r²SCAN predicts that Al5NiWTi (P2, monoclinic) has a unit cell volume (8 atoms) of 116.2 Å³ and a volume per atom of 14.52 Å³. r²SCAN+U+rVV10 gives Mn3Br7Cl (P3m1, trigonal) a unit cell volume (Z = 1) of 291.2 Å³ and a volume per atom of 26.47 Å³. sX-LDA predicts that NpCs2Br6 (Fm-3m, cubic) has a unit cell volume of 1262 Å³ and a number of formula units Z of 4. GGA-PBE gives B2 CdSc (Pm-3m, cubic) a unit cell volume of 44.56 Å³ and a number of formula units Z of 1. r²SCAN predicts that Mg2ScSbN4 (Pmn21) has a unit cell volume of 218.7 Å³ and a number of formula units Z of 2. r²SCAN predicts that HfZr2N3 (P-3m1, trigonal) has a unit cell volume of 71.44 Å³ and a number of atoms in the cell of 6. r²SCAN+rVV10 predicts that Tl4SnS4 (P-421c) has a unit cell volume (18 atoms) of 541.4 Å³. PBEsol+D3(BJ)-ATM gives K2RbP (Fm-3m, cubic) a unit cell volume (Z = 4) of 461.6 Å³ and a volume per atom of 28.85 Å³. MACE-MPA-0+D3(BJ) (machine-learned potential) predicts that Zn3Be2O5 (Imm2, orthorhombic) has a unit cell volume (Z = 2) of 193.8 Å³ and a volume per atom of 9.689 Å³. GGA-PBEsol predicts that SnCs2BrCl3I2 (Fmm2, orthorhombic) has a unit cell volume (Z = 4) of 1293 Å³ and a volume per atom of 35.91 Å³. r²SCAN predicts that Sn2Zr (Fddd, orthorhombic) has a unit cell volume (Z = 8) of 548.2 Å³. HSE predicts that Zn2SiS4 (I-42m, tetragonal) has a unit cell volume of 295.1 Å³ and a number of formula units Z of 2. r²SCAN+U predicts that FeMnLiF6 (P2_1, monoclinic) has a unit cell volume (Z = 2) of 214.9 Å³. GGA-PBEsol gives NbDyS4 (I-4m2, tetragonal) a unit cell volume of 280.5 Å³, a number of formula units Z of 2 and a volume per atom of 23.38 Å³. GGA-PBEsol gives delafossite AgAlO2 (R-3m) a unit cell volume (hexagonal axes, Z = 3) of 131.4 Å³ and a volume per atom of 10.95 Å³. r²SCAN predicts that Al7N4Sb3 (R3m, rhombohedral) has a unit cell volume (hexagonal axes) of 707.7 Å³ and a number of formula units Z of 3. r²SCAN+D3(BJ) predicts that AsS2 (C2/m, monoclinic) has a unit cell volume of 514.5 Å³, a number of atoms in the cell of 24 and a volume per atom of 21.44 Å³. r²SCAN predicts that AlMnCa2Se5 (Cmc2_1, orthorhombic) has a unit cell volume of 860.8 Å³ and a number of atoms in the cell of 36. r²SCAN gives CuTa9 (Cmmm, orthorhombic) a unit cell volume of 350.5 Å³, a number of atoms in the cell of 20 and a volume per atom of 17.52 Å³. HSE gives Cd2La (Fd-3m, cubic) a unit cell volume (24 atoms) of 634.3 Å³. r²SCAN+rVV10 predicts that Sr2SnBi2 (P4/mbm) has a unit cell volume of 341.9 Å³ and a number of atoms in the cell of 10. r²SCAN predicts that NbSnBaN3 (I4mm, tetragonal) has a unit cell volume of 237.0 Å³ and a number of formula units Z of 2. PET-OMat-S+D3(BJ) (machine-learned potential) gives InScN2 (R-3m, rhombohedral) a unit cell volume (hexagonal axes) of 287.1 Å³ and a number of formula units Z of 6. MACE-MPA-0 (machine-learned potential) predicts that GaInB3P5 (Cm, monoclinic) has a unit cell volume of 308.7 Å³ and a number of atoms in the cell of 20.